Calculated properties

## TlAgReCl$_{6}$ (thallium silver rhenium chloride) [#163]
r2SCAN+rVV10 results
magnitude of the Re spin magnetic moment with spin-orbit coupling: 1.74 μB

## PbNi6Mn2Te3O18 [P63/m]
r2SCAN+U results
magnitude of the Ni spin magnetic moment with spin-orbit coupling: 1.68 μB
magnitude of the Mn spin magnetic moment with spin-orbit coupling: 4.21 μB